Computed values

r2SCAN+rVV10 with HSE06 band edges gives hydrogen at an interstitial site (H_{i}) in alpha-V2O5 a number of unpaired electrons in the +1 charge state of 0.00 and a number of unpaired electrons in the 0 charge state of 1.
r²SCAN gives LaY2Ni2 (space group No. 15) a R at λ = 450 nm of 55 %, a R at λ = 550 nm of 55 %, a R at λ = 633 nm of 55 % and a R at λ = 650 nm of 55 %.
PET-MAD-S 1.6+D3(BJ) (machine-learned potential) predicts that C6H9N3S2 (space group No. 4) (at 1.5 GPa) has a V/N of 10.1 Å3/atom.
r²SCAN predicts that InGa3BBi5 (space group No. 160) has a mass density of 7.378 g/cm^3, a mean NN distance of 2.664 Å, a unit cell dimension a of 4.426 Å, a cell parameter along the c axis of 54.90 Å and an avg. 1NN shell distance (Bi site) of 2.726 Å.
r²SCAN predicts that an Al3Mn gate on a-HfO2 (remark: a learned potential made the glass; this method failed a lab check: effective work function on HfO₂) has an EWF of 3.391 eV.
r²SCAN gives olivine LiCdPO4 a valence-band separation Ev1 − Ev2 of 0.00 eV.
r²SCAN predicts that MnFe5CoGe (space group No. 10) (P2/m order with 32% unlike pairs) has a magnetic moment of 2.23 Bohr magnetons per atom.
r²SCAN predicts that Sc2RhAl8 (space group No. 123) has a dip position in the reflection spectrum of 720 nm and a reflectance at the local minimum of the reflection spectrum of 53 %.
r²SCAN predicts that Sr2Pt3Zn4Ga (space group No. 115) has an average Bader charge of Sr of 1.42 e, an average Bader charge of Pt of -1.25 e, an average Bader charge of Zn of 0.23 e and an average Bader charge of Ga of -0.01 e.
r²SCAN gives TbAuAl (space group No. 62) a N(EF) with SOC of 0.53 per eV per atom.
GGA-PBEsol predicts that kesterite BeCu2SnS4 has a formation enthalpy of -0.56 eV per atom.
HSE gives TlCdFeF6 (space group No. 163) a computed band gap of 3.91 eV.